Simulation summary

1. tetragonal W₃Ta₅(113) slab in P4/mmm: r2SCAN+rVV10 vacuum work function 4.08 eV
2. tetragonal Mo₅Co₄Nb in P4/mmm: r2SCAN meta-GGA total magnetic moment per atom 0.89 Bohr magnetons per atom
3. tetragonal Zn₂Pd₄ZrMg in P4/mmm: r2SCAN meta-GGA elastic constant C11 223 GPa, elastic constant C12 73.1 GPa, elastic constant C13 120 GPa, elastic constant C33 198 GPa, elastic constant C44 53.5 GPa, elastic constant C66 2.5 GPa
4. KBeP in Pnma: r2SCAN meta-GGA mean Bader atomic volume of potassium 22.1 Å³, mean Bader atomic volume of beryllium 2.7 Å³, mean Bader atomic volume of phosphorus 43.1 Å³
5. tetragonal RhAg₂F₆ in P4₂/mnm: r2SCAN meta-GGA electric field gradient (EFG) Vzz at silver nuclei 1.32 ×10²¹ V/m², EFG asymmetry (Ag) 0.73, electric field gradient (EFG) Vzz at rhodium nuclei -9.66 ×10²¹ V/m², EFG asymmetry (Rh) 0.93
6. monoclinic Mn₂MoP₁₂ in C2/c: r2SCAN meta-GGA optical dielectric constant 19.6, ionic part of the relative permittivity 6.51, index of refraction 4.42, linear birefringence 0.108, reflectance R (hν < Eg) 0.399, electronic dipole polarizability 44.6 Å³ per formula unit
7. rhombohedral U₃SrCs₂S₈ in R3m: r2SCAN+rVV10 average electron effective mass 2.90 m₀
8. KCoHfS3 in P21/m: r2SCAN meta-GGA Curie-Weiss temperature θCW -286 K
9. cubic Ca₂NF in Fd3̄m, Gd-on-Ca substitution (Gd_Ca): r2SCAN with HSE06 band edges (remark: 4f levels left out) charge-state transition level (+1/0) referenced to the VBM 1.96 eV, donor ionization energy (+1/0) 1.04 eV, acceptor ionization energy (0/-1) 2.46 eV, charge-state transition level (0/-1) under the CBM 0.53 eV
10. monoclinic Sn₃Si₅C₃Ge₅ in Pm, Bi-on-Ge substitution (Bi_Ge) (site 1 of 5), on 1 of 10 sublattice sites: r2SCAN meta-GGA density of electronic states g(E) within roughly 0.4 eV on either side of the Fermi level 0.135 states/eV per atom
11. orthorhombic GdPS in Pnma, 600 K: r2SCAN meta-GGA lattice thermal conductivity (kL) 3.1 W m⁻¹ K⁻¹, κ_lat without phonon-isotope scattering 3.1 W m⁻¹ K⁻¹, lattice thermal conductivity at a crystallite size of 100 nm 2.4 W m⁻¹ K⁻¹, lattice contribution to the thermal diffusivity 1.6 mm²/s, volumetric heat capacity at constant volume 1.96 MJ/(m³ K), anharmonic phonon linewidth as a percentage of phonon frequency (weighted by heat capacity) 2.1
12. Sc5HfIn4 in P4/mmm: r2SCAN meta-GGA Sc-3d N(EF) per eV per Sc atom 0.74, Hf-5d N(EF) per eV per Hf atom 0.77, In-5s N(EF) per eV per In atom 0.022, In-5p N(EF) per eV per In atom 0.15
13. Sc2TeS in R3m: r2SCAN meta-GGA optical dielectric constant (real part, 633 nm) 0.86, dielectric loss factor ε″ at 633 nm wavelength 12
14. La3Ag2Al4 in C2/m: r2SCAN meta-GGA bare intraband plasma frequency ħω_p 2.45 eV, lowest bare plasma energy over all polarisations 2.27 eV, lowest bulk plasmon energy 11.98 eV, plasmonic FOM (−Re ε/Im ε) at 633 nm 0.11, solar absorptance of an opaque sample 43 %, T_vis of a 10 nm film 23 %
15. trigonal ordered Sr₀.₅Ca₀.₅ZnSn in P3̄m1: r2SCAN meta-GGA absorptive part of the interband relative permittivity at 0.5 eV 2.0, absorptive part of the interband relative permittivity at 0.75 eV 0.15, absorptive part of the interband relative permittivity at 1 eV 7.0, absorptive part of the interband relative permittivity at 1.25 eV 27, absorptive part of the interband relative permittivity at 1.5 eV 26, absorptive part of the interband relative permittivity at 2 eV 34
16. WMoB2 in I41md, interstitial H: DFT-LDA H binding energy (one added atom) -1.16 eV, volume occupied by a single inserted H atom 2.7 Å³, difference in total cell magnetic moment (with minus without one interstitial H atom) 0.00 Bohr magnetons
17. monoclinic Sb₂O₅ in C2/c: GW (G₀W₀@r2SCAN) calculated lowest direct bandgap 2.76 eV, quasiparticle renormalization factor Z at the VBM 0.75, quasiparticle residue at the bottom of the conduction band 0.81, calculated electronic band gap Eg with SOC included 2.73 eV, calculated direct gap Eg,dir with spin-orbit coupling included 2.77 eV [experimental value: Sb2O5 (phase not stated): band gap = 3.0 eV (anodic passive film on the metal)]
18. Zr2IrAs in P21/m: r2SCAN meta-GGA elastic constant C11 271 GPa, elastic constant C12 126 GPa, elastic constant C13 99.2 GPa, elastic constant C22 236 GPa, elastic constant C23 114 GPa, elastic constant C33 205 GPa
19. rhombohedral Al₄Pt in R3̄m: r2SCAN-L V/N 15.6 Å^3/atom
20. orthorhombic Bi₃AgRhTiCa in Pmm2: r2SCAN meta-GGA heat of formation -0.40 eV/atom
21. tetragonal PdFeLa₂N in P4/mmm: r2SCAN+SOC Fe orbital moment for magnetization along the c axis 0.057 Bohr magnetons, Pd orbital moment for magnetization along the c axis -0.005 Bohr magnetons, mL(Fe) with spins along the a direction 0.035 Bohr magnetons, mL(Pd) with spins along the a direction -0.001 Bohr magnetons
22. AuScO2 in R-3m: r2SCAN meta-GGA (remark: with spin-orbit coupling) energy relative to competing phases 32 meV per atom
23. monoclinic Pr₂K₄TeSe₂S₄ in P2, gap: HSE06, wavelength: 589, thickness: 500: r2SCAN with independent particles and HSE06's gap, at long wavelengths static refractive index in the independent-particle approximation 2.35, static birefringence Δn (IPA) 0.512
24. rhombohedral Hf₂C in R3̄m: r2SCAN meta-GGA Hf-5d N(EF) per eV per Hf atom 0.83, C-2p N(EF) per eV per C atom 0.087